1. CaNiZn (Imma): r²SCAN size of the Ni NMR quadrupolar coupling CQ 11.0 MHz, max. NQR freq. (Ni) 6.03 MHz, Vzz(Zn) 4.77 ×10²¹ V/m², electric field gradient asymmetry η at the zinc nucleus 0.94, size of the Zn NMR quadrupolar coupling CQ 14.1 MHz, max. NQR freq. (Zn) 3.76 MHz
2. HfPd5Al (P4/mmm): r²SCAN unscreened intraband plasma energy 4.19 eV, minimum unscreened plasma energy over polarizations 3.66 eV, interband transition threshold 0.57 eV, solar absorptance αs (opaque) 48 %, T_vis of a 10 nm film 12 %, hyperbolic spectral bandwidth Δ(ħω) 0.00 eV
3. Sc6Se5S (C2/m): r²SCAN imaginary part of the interband dielectric function at 0.5 eV 15, imaginary part of the interband dielectric function at 0.75 eV 64, imaginary part of the interband dielectric function at 1 eV 54, imaginary part of the interband dielectric function at 1.25 eV 29, imaginary part of the interband dielectric function at 1.5 eV 16, imaginary part of the interband dielectric function at 2 eV 6.8
4. Nb6Mo5Mn (Immm): r²SCAN ρλ along the worst axis 19.1 ×10⁻¹⁶ Ω m²
5. TiRuNi3Ga3 (Amm2): MACE-MPA-0 (machine-learned potential) bulk modulus 166 GPa
6. GaSe2 (P1), under uniaxial strain of +1.6% in the [100] direction: M08-HX calculated bandgap energy 4.04 eV
7. RbOH·H2O (Cmc2_1): r²SCAN largest effective transverse piezoelectric coefficient of a clamped film 0.23 C/m2, maximum energy harvesting figure of merit 1.2 GPa
8. Mg10SeSTe8 (C222): GGA-PBEsol harmonic mean of the directional hole effective masses 0.455 m₀
9. LaH2Br (R-3m), +1.5% shear strain between [11-20] and [0001]: r2SCAN+D3(BJ) calculated bandgap energy 2.67 eV
10. Sc2PbTiO6 (R3), under biaxial strain of +3.6% in the (0001) plane: HSE06+BSE lowest direct exciton binding energy 0.590 eV, lowest bright exciton energy 3.245 eV, n(589 nm) with excitonic effects 2.478
11. Hf6Fe16Si7 (Fm-3m): r²SCAN fractional change in magnetic moment per fractional change in volume 1.39, incompressibility K 157 GPa
12. CdSn5Se6 (0 1 0) (C2/m), 12.5 Å thick: TM E_vac − E_CBM 3.81 eV
13. Au3VSe4 (P-43m), under biaxial strain of +0.75% in the (110) plane: r²SCAN (remark: without LO-TO splitting) top zone-centre optical mode 285 1/cm
14. lanthanum yttrium oxide (C2): r²SCAN (remark: signs depend on the cell's orientation) piezoelectric charge coefficient d34 -0.4 pC/N, piezoelectric charge coefficient d36 -0.3 pC/N
15. AgAuBr2Cl2 (P-1), -1.5% biaxial strain in the (001) plane: rVV10 lowest zone-center optical phonon frequency (negative if imaginary) 26.27 1/cm
16. C6H4AgN3O3 (P-1): r2SCAN+rVV10 ratio of bulk modulus to shear modulus 2.04, longitudinal speed of sound 4.14 km/s, transverse elastic wave velocity vt 2.26 km/s, average elastic wave velocity vm 2.52 km/s, Debye temperature TD 352 K, κ_min 1.1 W m⁻¹ K⁻¹
17. MgMn2Pd9 (P4/mmm): r²SCAN fractional change in magnetic moment per fractional change in volume 0.28, incompressibility K 155 GPa
18. GdThAs2 (R-3m): r2SCAN+rVV10 total magnetic moment per atom 0.00 μ_B/atom
19. TaMoRh6 (P-6m2): r²SCAN calculated bandgap energy 0.00 eV
20. sodium tellurate (Pbcn): r2SCAN with spin–orbit coupling spin splitting ΔEVB 0.00 meV, valence-band spin-splitting strength αv 0.00 eV Å, conduction-band spin splitting Δc 0.00 meV, conduction-band spin-splitting coefficient α 0.00 eV Å
21. KTaSiS5 (P-1): r²SCAN average volume per atom 24.5 Å³/atom
22. NaLaOsH6 (F-43m): evGW0 from r2SCAN evGW0 direct band gap 4.78 eV
23. Mn2Se3S (Pm): r2SCAN+rVV10 vibrational free energy at 50 K 34 meV per atom, vibrational free energy at 100 K 31 meV per atom, vibrational free energy at 200 K 13 meV per atom, vibrational free energy at 298 K -15 meV per atom, vibrational free energy at 600 K -142 meV per atom, vibrational free energy at 1000 K -371 meV per atom
24. Ga9Ge2SiBiAs5 (C2): r²SCAN ΔEf -0.16 eV per atom